compound & symmetry & system & method & result \\
\hline
barium copper zinc fluoride (BaCuZnF$_{7}$) & P2$_{1}$/c & - & HSE06 & computed E$_{gap}$ 3.2 eV \\
Ba$_{2}$P$_{7}$I & P2$_{1}$/m & Se$_{\mathrm{P}}$ defect (site 5 of 5), sublattice concentration 1/28 & HISS & computed largest gap near E$_{F}$ 1.221 eV; computed energy of the lowest unoccupied state relative to the highest occupied state 1.221 eV; total magnetization of the cell 1 μB; maximum spin magnetic moment on a single atom 0.222 μB \\